{"formula": "Ba3Sc4O9", "sg": "R-3", "xc": "DFT (r2SCAN)", "average on-site force constant of Ba [N/m]": 108, "average on-site force constant of Sc [N/m]": 267, "average on-site force constant of O [N/m]": 151}
{"formula": "Sr6CdSn(BO3)6", "sg": "R-3", "xc": "DFT (r2SCAN)", "average on-site force constant of Sr [N/m]": 115, "average on-site force constant of Cd [N/m]": 128, "average on-site force constant of Sn [N/m]": 471, "average on-site force constant of B [N/m]": 612, "average on-site force constant of O [N/m]": 303}
{"formula": "B₂Ca₂O₆Zn", "sg": "C2/m", "xc": "DFT (r2SCAN)", "average on-site force constant of Ca [N/m]": 110, "average on-site force constant of Zn [N/m]": 147, "average on-site force constant of B [N/m]": 624, "average on-site force constant of O [N/m]": 305}
{"formula": "CsCl-type InY", "xc": "DFT (r2SCAN)", "average on-site force constant of Y [N/m]": 85, "average on-site force constant of In [N/m]": 69}
{"formula": "Ag₃O₄P", "sg": "R3c", "xc": "DFT (r2SCAN)", "average on-site force constant of Ag [N/m]": 67, "average on-site force constant of P [N/m]": 885, "average on-site force constant of O [N/m]": 289}
{"formula": "Ir₃O₈Ru", "sg": "Immm", "xc": "DFT (r2SCAN)", "average on-site force constant of Ru [N/m]": 523, "average on-site force constant of Ir [N/m]": 660, "average on-site force constant of O [N/m]": 305}
{"formula": "BaCuInSe3", "sg": "Cmcm", "xc": "r2SCAN+rVV10", "average on-site force constant of Ba [N/m]": 61, "average on-site force constant of Cu [N/m]": 54, "average on-site force constant of In [N/m]": 84, "average on-site force constant of Se [N/m]": 84}
{"formula": "OS₃Zn₄", "sg": "P-43m", "xc": "DFT (r2SCAN)", "average on-site force constant of Zn [N/m]": 119, "average on-site force constant of O [N/m]": 148, "average on-site force constant of S [N/m]": 165}
{"formula": "AuInSnSe3", "sg": "Cmcm", "xc": "r2SCAN+rVV10", "average on-site force constant of Au [N/m]": 98, "average on-site force constant of In [N/m]": 100, "average on-site force constant of Sn [N/m]": 66, "average on-site force constant of Se [N/m]": 104}
{"formula": "H₆O₁₂P₃Sc", "sg": "R3c", "xc": "DFT (r2SCAN)", "average on-site force constant of Sc [N/m]": 295, "average on-site force constant of H [N/m]": 253, "average on-site force constant of P [N/m]": 1078, "average on-site force constant of O [N/m]": 441}
{"formula": "Cu₂La₂O₅", "sg": "C2/m", "xc": "DFT (r2SCAN)", "average on-site force constant of La [N/m]": 182, "average on-site force constant of Cu [N/m]": 220, "average on-site force constant of O [N/m]": 141}
{"formula": "Y3ScO6", "sg": "R-3", "xc": "DFT (r2SCAN)", "average on-site force constant of Y [N/m]": 257, "average on-site force constant of Sc [N/m]": 254, "average on-site force constant of O [N/m]": 171}
{"formula": "CuGeS₇Y₃", "sg": "P6₃", "xc": "DFT (r2SCAN)", "average on-site force constant of Y [N/m]": 112, "average on-site force constant of Cu [N/m]": 111, "average on-site force constant of Ge [N/m]": 273, "average on-site force constant of S [N/m]": 134}
{"formula": "CrSnMoO6", "sg": "P42nm", "xc": "r2SCAN+U", "average on-site force constant of Cr [N/m]": 344, "average on-site force constant of Sn [N/m]": 403, "average on-site force constant of Mo [N/m]": 483, "average on-site force constant of O [N/m]": 239}
{"formula": "NaO₁₂Sb₃Sr₄", "sg": "P2₁/c", "xc": "DFT (r2SCAN)", "average on-site force constant of Na [N/m]": 103, "average on-site force constant of Sr [N/m]": 109, "average on-site force constant of Sb [N/m]": 573, "average on-site force constant of O [N/m]": 193}
{"formula": "AuSe₂Y", "sg": "Pmn2₁", "xc": "r2SCAN+rVV10", "average on-site force constant of Y [N/m]": 92, "average on-site force constant of Au [N/m]": 92, "average on-site force constant of Se [N/m]": 118}
{"formula": "Ca₃S₈Sr₃Ti", "sg": "R-3m", "xc": "r2SCAN+rVV10", "average on-site force constant of Sr [N/m]": 98, "average on-site force constant of Ca [N/m]": 89, "average on-site force constant of Ti [N/m]": 113, "average on-site force constant of S [N/m]": 98}
{"formula": "Co2AlO4", "sg": "Imma", "xc": "r2SCAN+U", "average on-site force constant of Co [N/m]": 360, "average on-site force constant of Al [N/m]": 321, "average on-site force constant of O [N/m]": 278}
{"formula": "F₃OTa", "sg": "Cmcm", "xc": "r2SCAN+rVV10", "average on-site force constant of Ta [N/m]": 678, "average on-site force constant of O [N/m]": 291, "average on-site force constant of F [N/m]": 160}
{"formula": "U2Co3Ge", "sg": "P63/mmc", "xc": "DFT (r2SCAN)", "average on-site force constant of U [N/m]": 163, "average on-site force constant of Co [N/m]": 134, "average on-site force constant of Ge [N/m]": 200}
{"formula": "ErBi2O4Br", "sg": "P4/mmm", "xc": "DFT (r2SCAN)", "average on-site force constant of Er [N/m]": 184, "average on-site force constant of Bi [N/m]": 221, "average on-site force constant of O [N/m]": 160, "average on-site force constant of Br [N/m]": 37}